Lu2PBr2 (P-3m1)
functional: r2SCAN+rVV10
transparency bandwidth above the lowest plasmon energy: 0.85 eV
hyperbolic window width ΔE: 1.40 eV
CIELAB chroma: 24
lightness index L*: 45
CIELAB red–green component: 1
b*: -24

O₂Ta (I4₁/amd, tetragonal)
functional: r2SCAN+rVV10
transparency bandwidth above the lowest plasmon energy: 1.61 eV
hyperbolic window width ΔE: 1.60 eV
CIELAB chroma: 24
lightness index L*: 86
CIELAB red–green component: -10
b*: 22

YGaO (P4/nmm)
functional: r2SCAN+rVV10
transparency bandwidth above the lowest plasmon energy: 0.00 eV
hyperbolic window width ΔE: 3.46 eV
CIELAB chroma: 1
lightness index L*: 86
CIELAB red–green component: 0.00
b*: 1

O₂SbSc₂ (I4/mmm, tetragonal)
functional: r2SCAN+rVV10
transparency bandwidth above the lowest plasmon energy: 0.00 eV
hyperbolic window width ΔE: 1.54 eV
CIELAB chroma: 9
lightness index L*: 58
CIELAB red–green component: -5
b*: -7